Calculated properties

DFT (PBEsol) run on CsPdTe (space group No. 62) finished: unit-cell volume = 420.7 Å³, number of atoms in the cell = 12
MACE-MPA-0 (machine-learned potential) run on La2Ni4RhB4 (space group Fmmm) (remark: doubtful: it relaxed to a cell whose proportions differ from the given one's by over 8%) finished: unit-cell volume (Z = 4) = 573.6 Å³